Simulation summary

α-strontium cyanamide was studied in r2SCAN meta-GGA, where its elastic tensor component C11 equals 84.8 GPa, its elastic tensor component C12 equals 34.5 GPa, its elastic tensor component C13 equals 57.6 GPa, its elastic tensor component C22 equals 85.3 GPa, its elastic tensor component C23 equals 39.5 GPa and its elastic tensor component C33 equals 78.8 GPa.